Compound; Space group; System; Method; Remark; Result; measured
Cu2CdGeTe3Se; Cm; -; r2SCAN+rVV10; -; "EFG V_zz (Cu) -0.91 ×10²¹ V/m²; asymmetry parameter η of the Cu EFG tensor 0.36; unsigned quadrupole coupling constant (QCC) of Cu 4.82 MHz; highest-frequency Cu NQR line 2.46 MHz; EFG V_zz (Cd) 2.48 ×10²¹ V/m²; asymmetry parameter η of the Cd EFG tensor 0.15"; -
(010) Cu2HgSiS4 surface; Pmn2_1; terminated by 2 S, with 2 Cu beneath, from the bulk band edges; r2SCAN; -; surface EA 4.46 eV; -
Na4UO5; I4/m; -; r2SCAN; -; "convex hull distance ΔE_hull 0.0 meV atom⁻¹; E_coh per atom 4.93 eV per atom; D_calc 5.24 g cm⁻³; ΔH_f (incl. SOC) -2.552 eV per atom"; formation enthalpy -2457 kJ/mol (298.15 K, solution calorimetry)
C2N2Se; Pbca; lattice fixed to that of C2N2S; HSE06+D3(BJ); -; calculated band gap 4.47 eV; -
YScO2(O2); Cm; -; r2SCAN; signs depend on the cell's orientation; "EO coefficient r21 -2.57 pm/V; EO coefficient r62 -2.13 pm/V; EO coefficient r11 1.93 pm/V; EO coefficient r42 -1.55 pm/V; EO coefficient r53 -1.13 pm/V; EO coefficient r33 0.91 pm/V"; -
ditungsten boride; I4/mcm; -; r2SCAN; -; "D_calc 17.11 g cm⁻³; energy relative to the most stable decomposition products -16 meV atom⁻¹; E_coh per atom 7.64 eV per atom; DOS(E_F) 0.54 per eV per atom"; density 17.09 g/cm³ (tetragonal, theoretical density)
SrZrPd2; P4/mmm; -1.5% biaxial strain in the (001) plane; PBEsol+DMFT; -; "largest long-lived d-shell local moment in the paramagnetic state 0.008 μ_B; instantaneous d-shell moment (maximum over sites) 0.698 μ_B; quasiparticle mass enhancement 1/Z 1.005"; -
MnFe4; R-3m; (0001) surface, 4.0 Å film; PBEsol+DMFT; -; "largest long-lived d-shell local moment in the paramagnetic state 2.724 μ_B; instantaneous d-shell moment (maximum over sites) 3.119 μ_B"; -
LaAgSb; P-6m2; -; r2SCAN; -; "in-plane ρ_0 × λ (⊥ c) 19.58 10⁻¹⁶ Ω m²; ρ × λ parallel to the c axis 17.05 10⁻¹⁶ Ω m²"; -
Sr3Y2Cu2O5Se2; I4/mmm; -; r2SCAN; -; m_e* 0.27 m0; -
Sr2ZrTiN4; P4mm; -; LDA; doubtful; m_e* 0.27 m0; -
C6H14P4O4Te2; P-1; -1.2% biaxial strain in the (001) plane; HSE06+D3(BJ); -; "calculated direct gap E_g,dir 1.216 eV; directional harmonic mean hole mass ⟨1/m_h*⟩⁻¹ 1.572 m0"; -